- LaGaOSe2 (Pbcm, orthorhombic): BEEF-vdW volume of the unit cell (20 atoms) 421.6 Å³